First-principles data

orthorhombic CsPbBr3 [Pnma] was studied in PET-OMat-S (machine-learned potential), where its conventional cell volume (20 atoms) equals 809.9 Å³ and its volume per atom equals 40.49 Å³.
Ag2GeSn [P4/mmm] was studied in MACE-MPA-0 (machine-learned potential), where its conventional cell volume equals 82.46 Å³ and its number of formula units Z equals 1.
Within DFT (r2SCAN), Sc2Ni3 [Cmce] is found to have a volume of the unit cell of 298.8 Å³ and a number of atoms in the cell of 20.
hexagonal LaIr₃GeSi [P6/mmm] was studied in DFT (PBEsol), where its volume of the conventional unit cell equals 204.0 Å³, its number of atoms in the cell equals 12 and its volume per atom equals 17.00 Å³.
monoclinic platinum cobalt nickel silicide (PtCo₂NiSi₈) [C2/m] was studied in DFT (r2SCAN), where its volume of the unit cell equals 320.2 Å³ and its number of atoms in the cell equals 24.
Within r²SCAN+U, Na5LiMn2(CO3)2(PO4)2 [Pm] is found to have a unit cell volume of 304.7 Å³ and a number of atoms in the cell of 26.
cubic Nb-Mn-Fe-Ga compound NbMnFeGa [F4̄3m] was studied in DFT (r2SCAN), where its unit cell volume equals 229.6 Å³ and its number of atoms in the cell equals 16.
Within DFT (PBEsol), monoclinic tin lead mercury selenide (SnPb₃HgSe₅) [Cm] (remark: doubtful: the cells may differ in a second way, such as a distortion that only some of them made, so their differences needn't come from the stated change) is found to have a unit-cell volume of 540.7 Å³, a number of atoms in the cell of 20 and a volume per atom of 27.03 Å³.
Within DFT (r2SCAN), orthorhombic CoSi (cobalt monosilicide) [Pnma] is found to have a unit cell volume of 91.92 Å³ and a number of atoms in the cell of 8.
Within DFT (PBEsol), tetragonal Mg-Pd-Ga compound MgPd₂Ga [P4/mmm] is found to have a cell volume V of 58.90 Å³ and a number of atoms in the cell of 4.
Within hybrid DFT (HSE06), monoclinic Ca₄SnGeTe₆ [C2/m] is found to have a unit-cell volume of 759.5 Å³ and a number of formula units Z of 2.
Within DFT (PBE), tetragonal HfSiGe₂ [P4̄m2] is found to have a volume of the unit cell (4 atoms) of 101.0 Å³.
Within DFT (r2SCAN), Li7CuCl8 [Fm-3m] is found to have a unit cell volume of 1067 Å³, a number of atoms in the cell of 64 and a volume per atom of 16.67 Å³.
Within DFT (PBEsol), orthorhombic Mn-Fe-Zn-Al compound MnFe₃Zn₂Al₂ [Fmmm] is found to have a conventional cell volume of 392.2 Å³ and a number of formula units Z of 4.
Within DFT (r2SCAN), monoclinic Pd₄Ge₃Si [Pm] is found to have a volume of the unit cell of 126.4 Å³ and a number of formula units Z of 1.
Within DFT (PBE), orthorhombic lanthanum iridium boride (La₂Ir₅B₄) [Fmmm] is found to have a unit cell volume of 643.7 Å³ and a number of atoms in the cell of 44.
Within r²SCANh, tetragonal La₄InSbS₉ [P4₁2₁2] is found to have a unit cell volume of 3044 Å³, a number of formula units Z of 8 and a volume per atom of 25.37 Å³.
Within rev-vdW-DF2, rhombohedral ruthenium iron bromide (RuFeBr₆) [R3] (remark: doubtful) is found to have a unit cell volume (hexagonal axes, 24 atoms) of 620.4 Å³ and a volume per atom of 25.85 Å³.
Within hybrid DFT (HSE06), orthorhombic calcium oxide (CaO₃) [Aea2] is found to have a unit cell volume (16 atoms) of 196.6 Å³.
cerussite (PbCO3) [Pnma] was studied in r²SCAN+rVV10, where its cell volume equals 263.8 Å³, its number of atoms in the cell equals 20 and its volume per atom equals 13.19 Å³.
Within hybrid DFT (HSE06), NaPSSe2 [Immm] is found to have a unit-cell volume of 579.1 Å³ and a number of atoms in the cell of 20.
Within DFT (r2SCAN), PbSnF2Cl2 [P4mm] is found to have a unit cell volume (Z = 1) of 120.1 Å³.
trigonal Ru-Ni-Co compound RuNi₃Co₂ [P3m1] was studied in DFT (r2SCAN), where its cell volume (Z = 1) equals 68.10 Å³ and its volume per atom equals 11.35 Å³.
Within DFT (r2SCAN), CaCo2P2 [I4/mmm] is found to have a volume of the unit cell of 140.4 Å³, a number of formula units Z of 2 and a volume per atom of 14.04 Å³.
Within DFT (r2SCAN), trigonal In₃Al₃P₂As₄ [P3m1] is found to have a unit cell volume (12 atoms) of 296.2 Å³ and a volume per atom of 24.68 Å³.
Within PET-OMAD-S (machine-learned potential), 51R-silicon carbide [R3m] is found to have a unit cell volume (hexagonal axes, 102 atoms) of 1056 Å³.
Within DFT (PBEsol), 9R-BaGeO3 [R-3m] is found to have a volume of the unit cell (hexagonal axes, 45 atoms) of 583.2 Å³ and a volume per atom of 12.96 Å³.
Within r²SCAN+rVV10, orthorhombic LuHBr₂ [Immm] is found to have a unit cell volume (8 atoms) of 208.3 Å³.
tetragonal Y₆GaC₂Pb [P4/mmm] was studied in DFT (LDA), where its volume of the conventional unit cell (10 atoms) equals 219.2 Å³.
rock-salt aluminum nitride was studied in MACE-MPA-0 (machine-learned potential), where its unit cell volume (Z = 4) equals 66.25 Å³ and its volume per atom equals 8.282 Å³.
Within DFT (PBEsol), MnFeSn4 [I422] is found to have a unit cell volume (12 atoms) of 220.7 Å³.
rhombohedral scandium potassium selenide (ScKSe₂) [R3m] was studied in DFT (r2SCAN), where its unit cell volume (hexagonal axes, Z = 3) equals 345.2 Å³.